{"compound": "ordered Cd₀.₇₅Hg₀.₂₅S", "space_group": "Cm, #8", "method": "Stillinger-Weber (force field)", "conventional cell volume [Å³]": 398.6, "number of atoms in the cell": 16}
{"compound": "Cd₅ZnSSe₅", "space_group": "Pm, #6", "method": "Stillinger-Weber (force field)", "volume of the unit cell (Z = 1) [Å³]": 315.2, "volume per atom [Å³]": 26.27}
{"compound": "ordered AlSb₀.₇₅As₀.₂₅", "space_group": "Pm3̄m, #221", "method": "PET-OMat-S (machine-learned potential)", "conventional cell volume (8 atoms) [Å³]": 181.1}
{"compound": "CuAu-ordered InGaSb2", "space_group": "P-4m2", "method": "DFT (PBEsol)", "unit cell volume (4 atoms) [Å³]": 126.3}
{"compound": "AgCdBeBS₄", "space_group": "I4̄, #82", "method": "r2SCAN+rVV10", "conventional cell volume [Å³]": 277.4, "number of atoms in the cell": 16, "volume per atom [Å³]": 17.34}
{"compound": "Mg₃Cu₄Al", "space_group": "I4/mmm, #139", "method": "hybrid DFT (HSE06)", "cell volume V (Z = 2) [Å³]": 239.2, "volume per atom [Å³]": 14.95}
{"compound": "inverse trirutile Cr2WO6", "space_group": "P42/mnm", "method": "r2SCAN+rVV10", "unit cell volume (18 atoms) [Å³]": 184.7, "volume per atom [Å³]": 10.26}
{"compound": "AlTiSiN", "space_group": "P6₃mc, #186", "method": "DFT (r2SCAN)", "conventional cell volume (8 atoms) [Å³]": 96.01}
{"compound": "TaWN₂", "space_group": "Pmm2, #25", "method": "DFT (PBE)", "cell volume V [Å³]": 42.11, "number of atoms in the cell": 4}
{"compound": "Sn₄Se₅S₃", "space_group": "Cm, #8", "method": "PBE+D3(BJ)", "unit cell volume [Å³]": 587.3, "number of formula units Z": 2, "volume per atom [Å³]": 24.47}
{"compound": "Hg2SeTe", "space_group": "P3m1", "method": "Stillinger-Weber (force field)", "unit cell volume [Å³]": 123.4, "number of formula units Z": 1}
{"compound": "Bi₄Au₃O₁₂", "space_group": "Im3̄, #204", "method": "DFT (r2SCAN)", "unit cell volume [Å³]": 567.7, "number of formula units Z": 2}
{"compound": "rutile NiF2", "space_group": "P42/mnm", "method": "DFT (PBEsol)", "unit cell volume (6 atoms) [Å³]": 65.43}
{"compound": "ZnZr₃O", "space_group": "Pm3̄m, #221", "method": "DFT (PBEsol)", "cell volume [Å³]": 83.96, "number of atoms in the cell": 5}
{"compound": "LaPtGe₂As", "space_group": "I4mm, #107", "method": "DFT (PBEsol)", "unit-cell volume (Z = 2) [Å³]": 200.4}
{"compound": "In₆AlGaSe₈", "space_group": "P4̄2m, #111", "method": "PET-OMAD-S (machine-learned potential)", "volume of the unit cell [Å³]": 408.3, "number of formula units Z": 1}
{"compound": "zinc-blende InBi", "method": "PET-OMat-S (machine-learned potential)", "cell volume [Å³]": 323.3, "number of formula units Z": 4}
{"compound": "TiO(SeO₄)", "space_group": "C2/c, #15", "method": "DFT (r2SCAN)", "conventional cell volume [Å³]": 737.0, "number of atoms in the cell": 56}
{"compound": "Ba₂HfS₄", "space_group": "I4/mmm, #139", "method": "DFT (r2SCAN)", "unit cell volume (14 atoms) [Å³]": 388.4, "volume per atom [Å³]": 27.74}
{"compound": "K₂Se₃", "space_group": "Cmc2₁, #36", "method": "DFT (r2SCAN)", "volume of the conventional unit cell [Å³]": 619.4, "number of formula units Z": 4, "volume per atom [Å³]": 30.97}
{"compound": "Li₂SrGeS₄", "space_group": "I4̄2m, #121", "method": "hybrid DFT (HSE06)", "unit cell volume (16 atoms) [Å³]": 336.2, "volume per atom [Å³]": 21.01}
{"compound": "LiInO₂", "space_group": "I4₁/amd, #141", "method": "DFT (r2SCAN)", "unit-cell volume (16 atoms) [Å³]": 174.6, "volume per atom [Å³]": 10.91}
{"compound": "Fe2TiSi", "space_group": "Fm-3m", "method": "PET-OMat-S+D3(BJ) (machine-learned potential)", "unit cell volume [Å³]": 177.9, "number of formula units Z": 4}
{"compound": "InB₃P₄", "space_group": "I4̄2m, #121", "method": "DFT (PBEsol)", "unit cell volume (16 atoms) [Å³]": 229.0, "volume per atom [Å³]": 14.31}